{"compound": "CaTe", "space_group": "Pm-3m", "method": "r2SCAN50", "unit cell volume (2 atoms) [Å³]": 59.78}
{"compound": "LiNbW3S8", "space_group": "P63/mmc", "method": "DFT-r2SCAN", "volume of the conventional unit cell [Å³]": 478.4, "number of atoms in the cell": 26, "volume per atom [Å³]": 18.40}
{"compound": "ZnCd3O4", "space_group": "Pmmm", "method": "DFT-r2SCAN", "volume of the conventional unit cell [Å³]": 97.99, "number of formula units Z": 1, "volume per atom [Å³]": 12.25}
{"compound": "ZrNi2Sb", "space_group": "P63/mmc", "method": "SCAN", "cell volume V (Z = 2) [Å³]": 124.8}
{"compound": "In4SbAlN6", "space_group": "P3m1", "method": "DFT-PBEsol", "volume of the unit cell (Z = 1) [Å³]": 181.1}
{"compound": "MoO3", "space_group": "P4/nmm", "method": "DFT-PBE", "remark": "doubtful", "volume of the conventional unit cell [Å³]": 119.1, "number of formula units Z": 2}
{"compound": "Sr2Pt4Al3", "space_group": "Cmce", "method": "DFT-r2SCAN", "unit cell volume (36 atoms) [Å³]": 684.7}
{"compound": "AuCuIn", "space_group": "F-43m", "method": "DFT-r2SCAN", "unit-cell volume (Z = 4) [Å³]": 240.1}
{"compound": "Nb2Se3Te", "space_group": "P3m1", "method": "PBE+D3(BJ)", "unit cell volume (6 atoms) [Å³]": 133.7, "volume per atom [Å³]": 22.29}
{"compound": "NbTaMo2", "space_group": "Cmmm", "method": "PET-OMAD-S (machine-learned potential)", "unit cell volume [Å³]": 130.7, "number of formula units Z": 2, "volume per atom [Å³]": 16.33}
{"compound": "Lu3BC3", "space_group": "P4/mmm", "method": "DFT-r2SCAN", "conventional cell volume (Z = 1) [Å³]": 97.02}
{"compound": "Li2TlSbCl6", "space_group": "R-3", "method": "r2SCAN+rVV10", "volume of the unit cell (hexagonal axes) [Å³]": 831.9, "number of formula units Z": 3, "volume per atom [Å³]": 27.73}